Simulation summary

We ran strained cells' levels (r2SCAN, without spin-orbit coupling) on demicheleite-(Cl) (BiSCl) (space group Pnma) (temperature: 300, bands: hse06, carriers: electrons, doping: 19) and found that its electrons' deformation potential is 1.9 eV.